Within hybrid DFT (HSE06), TiBi2Sb in Cmc21 is found to have a unit cell volume of 397.3 Å³, a number of atoms in the cell of 16 and a volume per atom of 24.83 Å³. Within hybrid DFT (HSE06), CaVPt2Sn in I-4m2 is found to have a unit cell volume of 197.7 Å³ and a number of atoms in the cell of 10. Within hybrid DFT (HSE06), Al4CoNi2Rh in Pmmm, No. 47 is found to have a unit cell volume (Z = 1) of 96.01 Å³. Within r2SCAN+D3(BJ), CsH4K3 in Pm-3m, No. 221 is found to have a unit cell volume of 201.1 Å³ and a number of formula units Z of 1. Within optPBE-vdW, Hg5Se4Te2Zn in P3m1, No. 156 is found to have a unit cell volume of 385.2 Å³ and a number of atoms in the cell of 12. Within rev-vdW-DF2, MgSnO2 in P4/nmm is found to have a unit cell volume of 139.3 Å³ and a number of atoms in the cell of 8. Within PET-OMat-S (machine-learned potential), B1 PbTe is found to have a unit cell volume of 283.9 Å³ and a number of formula units Z of 4. CuCl2 in Fm-3m was studied in PBE+D3(BJ), where its unit cell volume (Z = 4) equals 226.2 Å³ and its volume per atom equals 18.85 Å³. Within DFT (r2SCAN), AsLiZn in Cmc2_1, No. 36 is found to have a unit cell volume of 199.1 Å³, a number of atoms in the cell of 12 and a volume per atom of 16.59 Å³. Ba4Bi3 in I-43d, No. 220 was studied in r2SCAN+rVV10, where its unit cell volume (28 atoms) equals 1189 Å³. Hg4BeS4Se in R3m was studied in MACE-MPA-0 (machine-learned potential), where its unit cell volume (hexagonal axes, Z = 3) equals 751.1 Å³ and its volume per atom equals 25.04 Å³. Within DFT (r2SCAN), HfNb2O7 in Pa-3, No. 205 is found to have a unit cell volume of 777.5 Å³ and a number of atoms in the cell of 40. Within DFT (r2SCAN), CuTaTe2 in P21/m is found to have a unit cell volume of 179.4 Å³, a number of formula units Z of 2 and a volume per atom of 22.43 Å³. Within DFT (r2SCAN), InLaS4Si in Pna2_1, No. 33 is found to have a unit cell volume of 751.8 Å³ and a number of atoms in the cell of 28. C9H7N7 in Pc, No. 7 was studied in r2SCAN+rVV10, where its unit cell volume (Z = 2) equals 429.2 Å³ and its volume per atom equals 9.330 Å³. Within DFT-PBE, Ag2PdH4 in I4/mmm is found to have a unit cell volume of 152.2 Å³, a number of formula units Z of 2 and a volume per atom of 10.87 Å³.